First-principles data

We ran r2SCAN meta-GGA on Pr2AuP3 in Pnma (remark: 4f levels left out) and found that its formation energy relative to the convex hull is 40 meV/atom, its DOS(E$_F$) is 0.09 per eV per atom, its γ$_{band}$ is 1.32 mJ/(mol K²), its crystallographic density D$_x$ is 7.05 g/cm³ and its formation enthalpy with spin-orbit coupling is -1.184 eV/atom.

When Rh$_5$Ge$_2$Si in Pbam is calculated with r2SCAN meta-GGA, the formation energy relative to the convex hull is 19 meV/atom, the cohesive energy is 5.54 eV/atom, the DOS(E$_F$) is 0.58 per eV per atom, the γ$_{band}$ is 10.96 mJ/(mol K²) and the crystallographic density D$_x$ is 10.34 g/cm³.

We ran r2SCAN meta-GGA on Sc$_3$MnIr$_4$ in P4/mmm and found that its formation energy relative to the convex hull is 36 meV/atom, its cohesive energy is 6.40 eV/atom, its DOS(E$_F$) is 0.33 per eV per atom, its γ$_{band}$ is 6.24 mJ/(mol K²), its crystallographic density D$_x$ is 12.47 g/cm³ and its formation enthalpy with spin-orbit coupling is -0.904 eV/atom.

When La$_2$YAl in P4/mmm is calculated with r2SCAN meta-GGA, the formation energy relative to the convex hull is 62 meV/atom, the cohesive energy is 4.09 eV/atom, the DOS(E$_F$) is 0.98 per eV per atom, the γ$_{band}$ is 9.28 mJ/(mol K²) and the crystallographic density D$_x$ is 5.49 g/cm³.

We ran r2SCAN meta-GGA on Mg$_4$PtAg$_2$ in R-3m and found that its formation energy relative to the convex hull is 71 meV/atom, its cohesive energy is 2.98 eV/atom, its DOS(E$_F$) is 0.36 per eV per atom, its γ$_{band}$ is 5.88 mJ/(mol K²), its crystallographic density D$_x$ is 6.35 g/cm³ and its formation enthalpy with spin-orbit coupling is -0.356 eV/atom.

When Pd$_3$Sn$_2$Sb in Cmcm is calculated with r2SCAN meta-GGA, the formation energy relative to the convex hull is 4 meV/atom, the cohesive energy is 4.04 eV/atom, the DOS(E$_F$) is 0.47 per eV per atom, the γ$_{band}$ is 6.60 mJ/(mol K²), the crystallographic density D$_x$ is 9.28 g/cm³ and the formation enthalpy with spin-orbit coupling is -0.471 eV/atom.

When Au5Zn in P4/mmm is calculated with r2SCAN meta-GGA, the formation energy relative to the convex hull is 16 meV/atom, the cohesive energy is 3.18 eV/atom, the DOS(E$_F$) is 0.26 per eV per atom, the γ$_{band}$ is 3.72 mJ/(mol K²), the crystallographic density D$_x$ is 17.17 g/cm³ and the formation enthalpy with spin-orbit coupling is -0.086 eV/atom.

When NiPdGa$_2$ in P2$_1$ is calculated with r2SCAN meta-GGA, the formation energy relative to the convex hull is 37 meV/atom, the cohesive energy is 4.10 eV/atom, the DOS(E$_F$) is 0.30 per eV per atom, the γ$_{band}$ is 2.80 mJ/(mol K²) and the crystallographic density D$_x$ is 9.32 g/cm³.

We ran r2SCAN meta-GGA on CaPt$_3$Ga$_6$ in P2$_1$/m and found that its formation energy relative to the convex hull is 49 meV/atom, its cohesive energy is 4.30 eV/atom, its DOS(E$_F$) is 0.39 per eV per atom, its γ$_{band}$ is 9.2 mJ/(mol K²), its crystallographic density D$_x$ is 9.71 g/cm³ and its formation enthalpy with spin-orbit coupling is -0.673 eV/atom.

We ran r2SCAN meta-GGA on La$_3$Rh$_4$P$_4$ in Immm and found that its formation energy relative to the convex hull is 16 meV/atom, its cohesive energy is 5.62 eV/atom, its DOS(E$_F$) is 0.38 per eV per atom, its γ$_{band}$ is 9.9 mJ/(mol K²) and its crystallographic density D$_x$ is 7.72 g/cm³.

We ran r2SCAN meta-GGA on Y$_3$Pt$_8$In in R3m and found that its formation energy relative to the convex hull is 30 meV/atom, its cohesive energy is 6.05 eV/atom, its DOS(E$_F$) is 0.69 per eV per atom, its γ$_{band}$ is 19.4 mJ/(mol K²), its crystallographic density D$_x$ is 14.53 g/cm³ and its formation enthalpy with spin-orbit coupling is -1.015 eV/atom.

We ran r2SCAN meta-GGA on Ca$_{10}$Pt$_7$Si$_3$ in P6$_3$/mcm and found that its formation energy relative to the convex hull is 0.0 meV/atom, its cohesive energy is 4.73 eV/atom, its DOS(E$_F$) is 0.19 per eV per atom, its γ$_{band}$ is 9.0 mJ/(mol K²), its crystallographic density D$_x$ is 6.69 g/cm³ and its formation enthalpy with spin-orbit coupling is -0.969 eV/atom.

When Ru$_4$AuAl$_5$ in P4/mmm is calculated with r2SCAN meta-GGA, the formation energy relative to the convex hull is 39 meV/atom, the cohesive energy is 5.35 eV/atom, the DOS(E$_F$) is 0.54 per eV per atom, the γ$_{band}$ is 12.7 mJ/(mol K²), the crystallographic density D$_x$ is 8.90 g/cm³ and the formation enthalpy with spin-orbit coupling is -0.695 eV/atom.

We ran r2SCAN meta-GGA on BaNiZn$_4$ in Immm and found that its formation energy relative to the convex hull is 115 meV/atom, its cohesive energy is 2.23 eV/atom, its DOS(E$_F$) is 0.46 per eV per atom, its γ$_{band}$ is 6.54 mJ/(mol K²) and its crystallographic density D$_x$ is 6.08 g/cm³.

When Ir4Zn2InSn in P4/mmm is calculated with r2SCAN meta-GGA, the formation energy relative to the convex hull is 46 meV/atom, the cohesive energy is 4.84 eV/atom, the DOS(E$_F$) is 0.16 per eV per atom, the γ$_{band}$ is 3.12 mJ/(mol K²), the crystallographic density D$_x$ is 15.48 g/cm³ and the formation enthalpy with spin-orbit coupling is -0.171 eV/atom.

When ordered Ba$_{0.5}$Sr$_{0.5}$Mg in Fm-3m is calculated with r2SCAN meta-GGA, the formation energy relative to the convex hull is 38 meV/atom, the cohesive energy is 1.86 eV/atom, the DOS(E$_F$) is 0.88 per eV per atom, the γ$_{band}$ is 4.12 mJ/(mol K²) and the crystallographic density D$_x$ is 2.88 g/cm³.

We ran r2SCAN meta-GGA on Ni$_2$Ge in P-3m1 and found that its formation energy relative to the convex hull is 111 meV/atom, its cohesive energy is 4.55 eV/atom, its DOS(E$_F$) is 0.56 per eV per atom, its γ$_{band}$ is 3.96 mJ/(mol K²) and its crystallographic density D$_x$ is 8.93 g/cm³.

When NbNiRhPt in I-4m2 is calculated with r2SCAN meta-GGA, the formation energy relative to the convex hull is 27 meV/atom, the cohesive energy is 6.09 eV/atom, the DOS(E$_F$) is 0.79 per eV per atom, the γ$_{band}$ is 7.44 mJ/(mol K²), the crystallographic density D$_x$ is 13.15 g/cm³ and the formation enthalpy with spin-orbit coupling is -0.539 eV/atom.

When SrCaPd2Ga4 in Amm2 is calculated with r2SCAN meta-GGA, the formation energy relative to the convex hull is 41 meV/atom, the cohesive energy is 3.60 eV/atom, the DOS(E$_F$) is 0.44 per eV per atom, the γ$_{band}$ is 8.32 mJ/(mol K²) and the crystallographic density D$_x$ is 6.26 g/cm³.

We ran r2SCAN meta-GGA on Bi$_5$Al$_2$O$_{12}$ in C2/m and found that its formation energy relative to the convex hull is 76 meV/atom, its cohesive energy is 4.44 eV/atom, its DOS(E$_F$) is 0.30 per eV per atom, its γ$_{band}$ is 13.7 mJ/(mol K²), its crystallographic density D$_x$ is 8.57 g/cm³ and its formation enthalpy with spin-orbit coupling is -1.539 eV/atom.

When Th2Zn17-type Pr2Fe17 in R-3m is calculated with r2SCAN meta-GGA, the formation energy relative to the convex hull is 69 meV/atom, the DOS(E$_F$) is 0.68 per eV per atom, the γ$_{band}$ is 30.4 mJ/(mol K²), the crystallographic density D$_x$ is 7.54 g/cm³ and the total magnetic moment μ$_{tot}$ excluding 4f electrons is 43.74 μB per formula unit. Measurements on it find a density of 7.711 g/cm³ (Th2Zn17 type, X-ray density).

When La$_6$Co$_3$Cu in P2$_1$/m is calculated with r2SCAN meta-GGA, the formation energy relative to the convex hull is 121 meV/atom, the cohesive energy is 4.13 eV/atom, the DOS(E$_F$) is 0.62 per eV per atom, the γ$_{band}$ is 14.6 mJ/(mol K²) and the crystallographic density D$_x$ is 6.55 g/cm³.

When Zr$_2$BiAs in P6$_3$/mmc is calculated with r2SCAN meta-GGA, the formation energy relative to the convex hull is 0.0 meV/atom, the cohesive energy is 5.10 eV/atom, the DOS(E$_F$) is 0.28 per eV per atom, the γ$_{band}$ is 2.60 mJ/(mol K²), the crystallographic density D$_x$ is 8.37 g/cm³ and the formation enthalpy with spin-orbit coupling is -0.956 eV/atom.

We ran r2SCAN+U on Ba$_4$LaMn$_3$O$_{12}$ in R-3m and found that its formation energy relative to the convex hull is 45 meV/atom, its DOS(E$_F$) is 0.50 per eV per atom, its γ$_{band}$ is 23.6 mJ/(mol K²) and its crystallographic density D$_x$ is 5.95 g/cm³.